* NiPd3Ga4 (R3, rhombohedral): r²SCAN Ni–Ga nearest-neighbor distance 2.42 angstrom, Pd–Ga nearest-neighbor distance 2.51 angstrom
* Ba5Ti4MoO15 (Cmmm, orthorhombic): r2SCAN+U Ti–O nearest-neighbor distance 1.97 angstrom, Mo–O nearest-neighbor distance 2.00 angstrom, Ba–O nearest-neighbor distance 2.79 angstrom